Formula, Symmetry, Theory, Result
tetragonal AlAsS4, I-4, r²SCAN, conventional cell volume 289.7 Å³; number of formula units Z 2; volume per atom 24.14 Å³
trigonal ZrMo2S8 (zirconium molybdenum sulfide), P-3m1, LDA, cell volume 256.3 Å³; number of atoms in the cell 11
orthorhombic LaIrRhPt3 intermetallic, Imma, r²SCAN, cell volume V (24 atoms) 436.5 Å³; volume per atom 18.19 Å³
WAsSe, C2/m, r²SCAN, unit cell volume (Z = 4) 239.0 Å³; volume per atom 19.92 Å³
orthorhombic BO4ScV, Pnma, r²SCAN, conventional cell volume 291.5 Å³; number of formula units Z 4; volume per atom 10.41 Å³
cubic TaPtGa intermetallic, F-43m, PET-OMAD-S (machine-learned potential), unit-cell volume (12 atoms) 215.6 Å³
tetragonal CuIn2 intermetallic, I4/mmm, SevenNet-0 (machine-learned potential), volume of the unit cell (Z = 2) 124.3 Å³
CaCeCuO4, Aem2, MACE-MPA-0 (machine-learned potential), cell volume (28 atoms) 363.7 Å³